{"formula": "Ti8NiSn2", "sg": "Cm, no. 8", "xc": "r²SCAN", "worst-axis ρ_0λ [×10⁻¹⁶ Ω m²]": 62.4, "spin polarization of the current [%]": -30}